DFT results

formula & space group & theory & result \\
\hline
Ga2Al5P5S3 & Pmc21 & r²SCANh, of the electrons alone, at long wavelengths & Δn 0.110; refractive index 2.508 \\
Ti$_2$Cd$_2$BaO$_7$ & Imm2 & r2SCAN & main component V$_{zz}$ of the EFG tensor at Ba -3.39 ×10²¹ V/m²; EFG asymmetry parameter η at the Ba site 0.28; Ba quadrupolar coupling magnitude 19.3 MHz; highest ν$_{NQR}$(Ba) 9.80 MHz; main component V$_{zz}$ of the EFG tensor at Cd -7.95 ×10²¹ V/m²; EFG asymmetry parameter η at the Cd site 0.41 \\